Compound; Symmetry; Functional; Result
orthorhombic LaCu2BiO2S2; #35; DFT (r2SCAN); unit cell volume (Z = 6) 792.5 Å³
orthorhombic Na5LaSe4; #23; r2SCAN+rVV10; unit cell volume (Z = 2) 586.8 Å³
tetragonal TiGeO4; #109; DFT-LDA; "unit cell volume 232.9 Å³; number of atoms in the cell 24"
monoclinic Na3Ag2Cu(CN)6; #12; DFT (r2SCAN); "unit cell volume (Z = 2) 605.9 Å³; volume per atom 16.83 Å³"
orthorhombic Zr2NbReS8; #44; r2SCAN+D3(BJ); "unit cell volume 486.1 Å³; number of formula units Z 2"
orthorhombic In3GaAs2P2; #25; MACE-MPA-0 (machine-learned potential); "unit cell volume 213.3 Å³; number of formula units Z 1; volume per atom 26.67 Å³"
tetragonal ordered Sn0.125Si0.875; #115; GFN1-xTB (tight binding); "unit cell volume 184.3 Å³; number of atoms in the cell 8"
monoclinic Cu3O4; #14; DFT (r2SCAN); "unit cell volume (14 atoms) 141.8 Å³; volume per atom 10.13 Å³"
rhombohedral YTaC2; #166; PET-MAD-S 1.6 (machine-learned potential); unit cell volume (hexagonal axes, 12 atoms) 159.5 Å³
cubic Cs3NaAu4; #221; r2SCAN-L; "unit cell volume 357.1 Å³; number of formula units Z 1"
hexagonal Si3P4; #176; PET-OMAD-S (machine-learned potential); "unit cell volume 296.7 Å³; number of formula units Z 2"
tetragonal MgScS2I; #119; PET-MAD-S 1.6 (machine-learned potential); unit cell volume (Z = 2) 268.2 Å³